| Compound | Space group | Case | Functional | net magnetization [Bohr magnetons per atom] |
|---|---|---|---|---|
| Zr-Ru-Pd compound Zr4RuPd | #124 | - | r²SCAN | 0.00 |
| strontium lanthanum zinc oxide SrLa2ZnO5 | #123 | - | r²SCAN | 0.00 |
| Cs4FeIrO6 | C2 | - | r2SCAN+U | 0.00 |
| cesium cadmium cobalt chloride CsCdCo2Cl8 | #2 | - | r2SCAN+U+rVV10 | 0.00 |
| Ti-Mn-In compound Ti3Mn2In | #123 | - | r²SCAN | 0.00 |
| Mn3Co4Ga | I4/mmm | (100) surface, 9.9 Å film | r2SCAN+rVV10 | 1.87 |
| scandium zirconium nitride Sc8ZrN6 | #148 | - | r2SCAN+rVV10 | 0.00 |
| lanthanum zinc phosphide La7ZnP2 | #26 | - | r2SCAN+rVV10 | 0.00 |
| Ni-Pt-Zn compound NiPt4Zn3 | #139 | - | r²SCAN | 0.00 |
| Y4VP2Se | P2/m | - | GGA-PBEsol | 0.48 |
| LuBi2O4Br | #123 | - | r²SCAN | 0.00 |
| zinc scandium oxide Zn2Sc2O5 | #15 | - | r²SCAN | 0.00 |
| BaSrCa5Bi2SiO6 | #8 | - | r²SCAN | 0.00 |
| radium rhodium copper hydride RaRhCuH6 | #176 | - | r²SCAN | 0.00 |
| titanium tantalum carbide Ti4TaC4 | #87 | - | r2SCAN+rVV10 | 0.00 |
| La4PdO8 | Cmmm | - | r2SCAN+U+rVV10 | 0.00 |